Simulation summary

Task: estimate the PET-OMat-S (machine-learned potential) result for Co2RuPd2Si5 (P4mm).
Answer: conventional cell volume 125.3 Å³ and number of atoms in the cell 10

Task: estimate the MACE-MPA-0 (machine-learned potential) result for delafossite CuAlO2 (R-3m).
Answer: cell volume V (hexagonal axes, Z = 3) 123.8 Å³

Task: estimate the DFT (LDA) result for zinc-blende CdS.
Answer: unit cell volume (8 atoms) 195.2 Å³

Q: What does DFT-PBE give for SiC (#25)?
A: The cell volume V (8 atoms) is 85.90 Å³.

Task: estimate the DFT-PBEsol result for MgMnCo2 (P4/mmm).
Answer: volume of the unit cell 48.01 Å³, number of atoms in the cell 4 and volume per atom 12.00 Å³

Q: What does optB88-vdW give for black As?
A: The cell volume V (8 atoms) is 199.6 Å³.

Task: estimate the PET-OMat-S (machine-learned potential) result for Co2PAs (P-6m2).
Answer: volume of the conventional unit cell 51.70 Å³ and number of formula units Z 1

Task: estimate the DFT-PBE result for K2Li5Pt10 (Amm2).
Answer: unit cell volume (Z = 2) 639.9 Å³ and volume per atom 18.82 Å³

Q: What does PET-OMat-S (machine-learned potential) give for CsCl-type InLa (Pm-3m)?
A: The unit cell volume is 62.15 Å³ and the number of atoms in the cell is 2.

Task: estimate the BEEF-vdW result for Pd2Au8InSn (P-1).
Answer: unit cell volume (Z = 1) 226.0 Å³

Q: What does DFT (LDA) give for CsLiBr2 (#123)?
A: The unit cell volume is 143.1 Å³ and the number of formula units Z is 1.

Q: What does vdW-DF-cx give for ZrS3 (P21/m)?
A: The unit-cell volume (8 atoms) is 163.5 Å³.

Q: What does DFT (LDA) give for SrCu2As2 (P-3m1)?
A: The cell volume is 98.46 Å³, the number of atoms in the cell is 5 and the volume per atom is 19.69 Å³.

Task: estimate the r²SCAN+rVV10 result for SrHfSeS2 (#62).
Answer: cell volume (20 atoms) 471.8 Å³ and volume per atom 23.59 Å³

Q: What does DFT-PBE give for KLaO2 (R-3m)?
A: The unit cell volume (hexagonal axes, Z = 3) is 227.8 Å³.

Q: What does r²SCAN+D3(BJ)-ATM give for AgCuAl2S4 (#121)?
A: The volume of the conventional unit cell (Z = 2) is 311.6 Å³ and the volume per atom is 19.47 Å³.

Task: estimate the DFT (r2SCAN) result for Mg2CdHgZn2Te6 (#5).
Answer: cell volume 779.2 Å³, number of formula units Z 2 and volume per atom 32.47 Å³

Task: estimate the r²SCAN+D4 result for CsBi4Te6 (C2/m).
Answer: conventional cell volume 3300 Å³, number of atoms in the cell 88 and volume per atom 37.50 Å³

Task: estimate the SOGGA result for Ti5Te (C2/m).
Answer: volume of the unit cell 204.0 Å³, number of formula units Z 2 and volume per atom 17.00 Å³

Task: estimate the MACE-MPA-0 (machine-learned potential) result for Co2Ir3Al5 (#12).
Answer: volume of the unit cell 260.2 Å³ and number of formula units Z 2

Task: estimate the DFT (r2SCAN) result for ScNiSn (P63mc).
Answer: conventional cell volume (Z = 2) 109.3 Å³

Q: What does DFT-PBEsol give for TaW2MoP4 (#187)?
A: The unit cell volume (8 atoms) is 116.1 Å³ and the volume per atom is 14.51 Å³.

Q: What does DFT-PBEsol give for RuFe (R-3m) (remark: not the ground state)?
A: The unit cell volume (hexagonal axes) is 72.21 Å³, the number of atoms in the cell is 6 and the volume per atom is 12.04 Å³.

Task: estimate the DFT (LDA) result for Al2S3 (#167).
Answer: unit cell volume (hexagonal axes, 30 atoms) 502.5 Å³ and volume per atom 16.75 Å³

Q: What does DFT (r2SCAN) give for Lu3AuO6 (#2)?
A: The volume of the unit cell is 128.6 Å³ and the number of formula units Z is 1.

Q: What does hybrid DFT (HSE06) give for CaGaGeN3 (Cc)?
A: The cell volume is 309.8 Å³ and the number of formula units Z is 4.

Q: What does DFT (r2SCAN) give for Pt2GeSi (#26)?
A: The unit-cell volume is 126.4 Å³ and the number of formula units Z is 2.

Task: estimate the r²SCAN+rVV10 result for MgInAlTe4 (I-4).
Answer: cell volume (Z = 2) 469.1 Å³

Task: estimate the DFT (r2SCAN) result for Cd2PbAs2 (#164).
Answer: cell volume 127.2 Å³ and number of atoms in the cell 5

Q: What does hybrid DFT (HSE06) give for LiNbO3-type ZnSnO3 (#161)?
A: The cell volume (hexagonal axes, 30 atoms) is 338.2 Å³.

Q: What does PET-OMAD-S (machine-learned potential) give for Nb3W3AlSn (#146)?
A: The unit cell volume (hexagonal axes, 24 atoms) is 400.9 Å³ and the volume per atom is 16.70 Å³.

Q: What does hybrid DFT (HSE06) give for Au2SnSb2 (C2/m)?
A: The cell volume V (Z = 2) is 239.7 Å³.